| Crystal | Space group | Method | Mean linear thermal expansion (1000 K) [ppm/K] | Mean linear thermal expansion (1300 K) [ppm/K] |
|---|---|---|---|---|
| Ta3B2 | P4/mbm | DFT-r2SCAN | 6.2 | 6.3 |